DFT results

At the r2SCAN level, RuAsTe (space group P21/c) shows a CBM effective mass of 1.60 mₑ.